Simulation summary

## ScPt2In (space group P63/mmc)
DFT-r2SCAN results
second-order elastic constant C$_{11}$: 212 GPa
second-order elastic constant C$_{12}$: 114 GPa
second-order elastic constant C$_{13}$: 116 GPa
second-order elastic constant C$_{33}$: 226 GPa
second-order elastic constant C$_{44}$: 12.4 GPa

## lithium uranium molybdenum oxide (Li2UMoO6) (space group P1)
r²SCAN+U shifted to the HSE06 gap results
theoretical optical absorption onset relative to E$_g$: 0.14 eV
direct absorption onset at α = 10 μm⁻¹: 2.10 eV
direct absorption coefficient at 589 nm: 11 per μm
photovoltaic efficiency limit of a 0.5 μm film from direct optical transitions: 26.6 %

## Rh in Cu at 500 K
DFT-r2SCAN results
grain boundary segregation free energy: -0.129 eV
grain boundary segregation energy for the lowest-energy site: -0.247 eV
change in crystal volume due to one solute atom: 2.98 Å^3

## KBiTe$_2$ (potassium bismuth telluride) (space group No. 166)
r²SCAN+rVV10 results
lattice vibrational free energy at 50 K: 14 meV per atom
lattice vibrational free energy at 100 K: 6 meV per atom
lattice vibrational free energy at 200 K: -27 meV per atom
lattice vibrational free energy at 298 K: -72 meV per atom
lattice vibrational free energy at 600 K: -255 meV per atom
lattice vibrational free energy at 1000 K: -558 meV per atom

## Zr$_{0.359}$Ti$_{0.641}$S$_2$ (space group No. 164), random alloy
DFT-HSE06 results
theoretical energy band gap: 1.06 eV

## BaZn2Ge2 (space group P4/nmm)
DFT-r2SCAN results
dip position in the reflection spectrum: 750 nm
reflectance at the dip minimum: 43 %

## Au2GeBi2 (space group P-1), (001) surface, 9.0 Å film
HSE12s results
N(E) within ~0.2 eV of E$_F$: 0.391 states/eV per atom

## Ca$_4$N$_2$S (space group No. 63)
DFT-r2SCAN results
magnitude of the S quadrupole coupling constant: 4.97 MHz
highest S NQR frequency: 2.64 MHz

## ZrTi2NiPd3As4 (space group Pm)
DFT-r2SCAN results
electronic DOS at the Fermi energy: 0.18 per eV per atom

## RbIn$_2$TlSe$_4$ (rubidium indium thallium selenide) (space group No. 187)
DFT-r2SCAN results
mass density: 6.190 g/cm^3
nearest-neighbor distance averaged over all atoms: 2.933 Å
a-axis lattice constant: 4.069 Å
unit-cell parameter c: 15.63 Å
average distance from the In site to its 6 nearest neighbors: 2.793 Å

## S in place of P at the interface of Au(001) on InP(001), 0.72×10¹⁴ per cm²
DFT-r2SCAN results
remark: an idealized interface; this method failed its lab check on Si and Ge
change in the conduction-band Schottky barrier with dopant segregation (doped − undoped): -0.16 eV

## chromium carbodiimide (space group No. 167), (01$\bar{1}$2) surface plane, outermost layer N, subsurface C
DFT-r2SCAN results
specific surface energy: 0.72 J m-2

## ZrFeRu$_2$C (zirconium iron ruthenium carbide) (space group No. 123)
DFT-r2SCAN results
volume-normalized absorption cross section of a small nanosphere in water (400–700 nm): 7.1 μm²/μm³
volume-normalized absorption cross section of a small nanosphere in water (700–1350 nm): 3.2 μm²/μm³

## YTeBr (space group No. 129)
DFT-PBEsol results
remark: doubtful
average high-frequency dielectric constant: 10.72
lattice thermal conductivity at room temperature, averaged over x, y and z: 2.256 W/(m·K)
κ$_L$ perpendicular to c at room temperature: 2.483 W/(m·K)
lattice thermal conductivity (κ$_{xx}$ + κ$_{yy}$ + κ$_{zz}$)/3 at room temperature with one isotope per element: 2.268 W/(m·K)
mean long-wavelength refractive index: 3.273

## MnPtAl intermetallic (space group No. 194)
DFT-r2SCAN results
rigidity modulus: 56 GPa
modulus of elasticity: 150 GPa

## sodium tetrafluoroaurate (space group No. 140), at 300 K
DFT-r2SCAN results
percentage ratio of third-order to harmonic forces under classical thermal sampling: 19
4ph percentage of the scattering rate of heat-carrying modes: 19
percentage contribution of tunneling to thermal conductivity: 16

## Ti$_2$NiZn intermetallic (space group No. 99)
DFT-r2SCAN results
free-carrier plasma energy without interband screening: 4.05 eV
minimum unscreened ħω_p over polarizations: 3.12 eV
lowest plasmon energy ħω_pl: 14.85 eV
solar absorptivity of the opaque material: 43 %
daylight transmittance of a 10 nm film: 16 %
hyperbolic spectral bandwidth Δ(ħω): 0.00 eV

## manganese selenate (space group No. 63)
DFT-HSE06 results
birefringence at 193 nm from the HSE06 band structure: 0.174
HSE06 refractive index at 193 nm: 2.00

## Mg$_3$O(CO$_3$)$_2$ (space group No. 121)
DFT-r2SCAN results
C 2p orbital occupancy per atom: 1.4
mean energy of the filled carbon 2p states measured from the valence band edge: -6.74 eV
O 2p orbital occupancy per atom: 5.0
mean energy of the filled oxygen 2p states measured from the valence band edge: -3.59 eV

## NbMo2Si3C6 (space group P3m1)
OFR2 results
theoretical energy band gap: 0.00 eV

## BeZnGe$_2$As$_4$ (space group No. 121)
PET-MAD-S 1.6 (machine-learned potential) results
C$_{44}$: 58.07 GPa
ν$_H$: 0.225
v$_L$ (polycrystal): 5.024 km/s
polycrystalline transverse sound velocity: 2.994 km/s
Θ$_D$ (elastic): 356.4 K

## ReCl6 (space group P-31m), +2% biaxial strain in the (0001) plane
PBEsol+SOC results
net magnetic moment μ: 0.11 μ_B/atom

## Cd$_2$Zn$_2$Te$_3$Se (space group No. 5)
r²SCAN+rVV10 and r²SCAN results
second-order elastic constant C$_{11}$: 73.8 GPa
second-order elastic constant C$_{12}$: 42.2 GPa
second-order elastic constant C$_{13}$: 32.5 GPa
second-order elastic constant C$_{22}$: 67.1 GPa
second-order elastic constant C$_{23}$: 43.0 GPa
second-order elastic constant C$_{33}$: 76.3 GPa

## α-zinc sulphate, neutral missing S atom (v$_{S}$), S-rich
DFT-r2SCAN results
change in total magnetic moment: 0.0 μ_B